Computed values

crystal, symmetry, functional, result
MnFe3, Cmmm, MEAM (force field), unit cell volume 94.81 Å³; number of formula units Z 2
RuTi3Ni4Ge4, "P3m1, trigonal", PBEsol, cell volume V 159.2 Å³; number of atoms in the cell 12
CuAsTe3, "Cmc21, orthorhombic", r2SCAN, volume of the conventional unit cell 566.5 Å³; number of formula units Z 4; volume per atom 28.33 Å³
Zn2Cd2S3Se, "P4/mmm, tetragonal", PBEsol, volume of the unit cell 148.8 Å³; number of formula units Z 1
NaSrSbI2, P4/nmm, r2SCAN+rVV10, unit cell volume (Z = 2) 334.0 Å³; volume per atom 33.40 Å³
antimony telluroiodide, "C2/m, monoclinic", PBE, volume of the conventional unit cell 477.1 Å³; number of atoms in the cell 12
Mo3Al4, I4/mmm, PBEsol, unit cell volume 210.9 Å³; number of atoms in the cell 14; volume per atom 15.06 Å³
Sn2Si5C6Ge, "R3m, rhombohedral", r2SCAN, cell volume (hexagonal axes) 551.9 Å³; number of formula units Z 3
modified-fluorite ruthenium dioxide, -, PET-OMAD-S (machine-learned potential), unit cell volume (12 atoms) 111.9 Å³
VW2Si3C6, P3m1, r2SCAN, unit cell volume 136.5 Å³; number of formula units Z 1
C16H10O4S10, "P-1, triclinic", HSE06+D3(BJ), volume of the unit cell 1057 Å³; number of formula units Z 2; volume per atom 13.21 Å³
Ge8SSe7, "Cm, monoclinic", rev-vdW-DF2, volume of the unit cell 740.8 Å³; number of atoms in the cell 32